Q: What does r2SCAN+rVV10 give for TiSi(210) covered by Li(110), coincidence cell 3?
A: The work of separation is 1.75 J/m², the shortest distance across is 2.50 Å and the contact potential is -1.11 eV.

Q: What does r2SCAN+rVV10 give for monoclinic Ag1 As1 Na1 Rb1 (space group P2$_1$/m)?
A: The volume is 27.4 Å³/atom.

Q: What does PBEsol give for a neutral molybdenum vacancy (VMo) in tetragonal Au2 Mo1 Ni1 (space group P4mm) (32-atom cell, from the pure elements)?
A: The formation energy is 1.84 eV.

Q: What does r2SCAN give for orthorhombic Li1 P5 (space group Pna2$_1$)?
A: The refractive indices for light polarised (along a) is 3.115, the refractive indices for light polarised (along b) is 2.949 and the refractive indices for light polarised (along c) is 3.155.